DFT results

r2SCAN gives SrMg2PtSi (I4mm) a plasma frequency of 4.58 eV, a rms Fermi velocity of 7.06 ×10⁵ m/s, a resistivity times mean free path of 18.7 ×10⁻¹⁶ Ω m², a lowest plasma frequency of 3.32 eV, a highest plasma frequency of 6.39 eV and a resistivity times mean free path along best axis of 10.7 ×10⁻¹⁶ Ω m².

r2SCAN gives Zr2Be2Al (P4/mbm) a plasma frequency of 3.36 eV, a rms Fermi velocity of 3.59 ×10⁵ m/s, a resistivity times mean free path of 16.2 ×10⁻¹⁶ Ω m², a lowest plasma frequency of 3.32 eV, a highest plasma frequency of 3.42 eV and a resistivity times mean free path along best axis of 15.2 ×10⁻¹⁶ Ω m².

r2SCAN gives Ti2NiZn (Pmma) a plasma frequency of 2.53 eV, a rms Fermi velocity of 2.44 ×10⁵ m/s, a resistivity times mean free path of 20.5 ×10⁻¹⁶ Ω m², a lowest plasma frequency of 1.71 eV, a highest plasma frequency of 2.94 eV and a resistivity times mean free path along best axis of 16.6 ×10⁻¹⁶ Ω m².

r2SCAN gives La5Si2B8 (P4/mbm) a plasma frequency of 2.49 eV, a rms Fermi velocity of 3.42 ×10⁵ m/s, a resistivity times mean free path of 29.4 ×10⁻¹⁶ Ω m², a lowest plasma frequency of 0.98 eV, a highest plasma frequency of 2.97 eV and a resistivity times mean free path along best axis of 21.0 ×10⁻¹⁶ Ω m².

r2SCAN predicts that MgVB4 (P6/mmm) has a plasma frequency of 3.89 eV, a rms Fermi velocity of 5.29 ×10⁵ m/s, a resistivity times mean free path of 18.4 ×10⁻¹⁶ Ω m², a lowest plasma frequency of 2.92 eV, a highest plasma frequency of 4.29 eV and a resistivity times mean free path along best axis of 15.0 ×10⁻¹⁶ Ω m².

r2SCAN predicts that Mg6MnPt5 (Immm) has a plasma frequency of 5.38 eV, a rms Fermi velocity of 8.60 ×10⁵ m/s, a resistivity times mean free path of 15.8 ×10⁻¹⁶ Ω m², a lowest plasma frequency of 4.42 eV, a highest plasma frequency of 6.35 eV and a resistivity times mean free path along best axis of 12.1 ×10⁻¹⁶ Ω m².

r2SCAN predicts that Zr4Ni (C2/m) has a plasma frequency of 3.11 eV, a rms Fermi velocity of 2.75 ×10⁵ m/s, a resistivity times mean free path of 15.0 ×10⁻¹⁶ Ω m², a lowest plasma frequency of 2.57 eV, a highest plasma frequency of 3.39 eV and a resistivity times mean free path along best axis of 12.1 ×10⁻¹⁶ Ω m².

r2SCAN predicts that Sc12Ni5Bi (Immm) has a plasma frequency of 1.64 eV, a rms Fermi velocity of 1.62 ×10⁵ m/s, a resistivity times mean free path of 33.9 ×10⁻¹⁶ Ω m², a lowest plasma frequency of 1.41 eV, a highest plasma frequency of 1.86 eV and a resistivity times mean free path along best axis of 30.5 ×10⁻¹⁶ Ω m².

r2SCAN predicts that TaNb2AlB8 (P6/mmm) has a plasma frequency of 5.75 eV, a rms Fermi velocity of 6.84 ×10⁵ m/s, a resistivity times mean free path of 10.9 ×10⁻¹⁶ Ω m², a lowest plasma frequency of 4.63 eV, a highest plasma frequency of 6.24 eV and a resistivity times mean free path along best axis of 9.18 ×10⁻¹⁶ Ω m².

r2SCAN predicts that ScRuPdAl (P4mm) has a plasma frequency of 3.50 eV, a rms Fermi velocity of 5.21 ×10⁵ m/s, a resistivity times mean free path of 22.4 ×10⁻¹⁶ Ω m², a lowest plasma frequency of 2.61 eV, a highest plasma frequency of 3.87 eV and a resistivity times mean free path along best axis of 20.3 ×10⁻¹⁶ Ω m².

r2SCAN gives Zr5Co2In4 (Pbam) a plasma frequency of 1.82 eV, a rms Fermi velocity of 2.96 ×10⁵ m/s, a resistivity times mean free path of 48.5 ×10⁻¹⁶ Ω m², a lowest plasma frequency of 0.88 eV, a highest plasma frequency of 2.73 eV and a resistivity times mean free path along best axis of 23.1 ×10⁻¹⁶ Ω m².

r2SCAN gives MoPdPt6 (P4/mmm) a plasma frequency of 4.25 eV, a rms Fermi velocity of 3.59 ×10⁵ m/s, a resistivity times mean free path of 11.3 ×10⁻¹⁶ Ω m², a lowest plasma frequency of 2.57 eV, a highest plasma frequency of 4.88 eV and a resistivity times mean free path along best axis of 8.82 ×10⁻¹⁶ Ω m².

r2SCAN gives TaNb2As (I-4) a plasma frequency of 1.60 eV, a rms Fermi velocity of 1.77 ×10⁵ m/s, a resistivity times mean free path of 37.3 ×10⁻¹⁶ Ω m², a lowest plasma frequency of 1.49 eV, a highest plasma frequency of 1.80 eV and a resistivity times mean free path along best axis of 33.8 ×10⁻¹⁶ Ω m².

r2SCAN gives Sc2CuAl9 (P4/mmm) a plasma frequency of 4.65 eV, a rms Fermi velocity of 6.46 ×10⁵ m/s, a resistivity times mean free path of 16.5 ×10⁻¹⁶ Ω m², a lowest plasma frequency of 3.60 eV, a highest plasma frequency of 5.09 eV and a resistivity times mean free path along best axis of 14.3 ×10⁻¹⁶ Ω m².

r2SCAN gives Zr2Cu2In (P4/mbm) a plasma frequency of 2.49 eV, a rms Fermi velocity of 2.67 ×10⁵ m/s, a resistivity times mean free path of 23.3 ×10⁻¹⁶ Ω m², a lowest plasma frequency of 1.97 eV, a highest plasma frequency of 3.28 eV and a resistivity times mean free path along best axis of 13.2 ×10⁻¹⁶ Ω m².

r2SCAN gives CaLu2 (Fd-3m) a plasma frequency of 2.42 eV, a rms Fermi velocity of 2.47 ×10⁵ m/s, a resistivity times mean free path of 22.4 ×10⁻¹⁶ Ω m² and a spin polarisation of current of -30 %.